Simulation summary

AgGa$_6$Sn in P-1
functional: r²SCAN
Im ε$_{inter}$ at ħω = 3 eV: 11
Im ε$_{inter}$ at ħω = 5 eV: 2.1

Zr$_4$AlAs in P4/mcc
functional: r²SCAN
Im ε$_{inter}$ at ħω = 0.5 eV: 53
Im ε$_{inter}$ at ħω = 0.75 eV: 45
Im ε$_{inter}$ at ħω = 1 eV: 35
Im ε$_{inter}$ at ħω = 1.25 eV: 29
Im ε$_{inter}$ at ħω = 1.5 eV: 23
Im ε$_{inter}$ at ħω = 2 eV: 22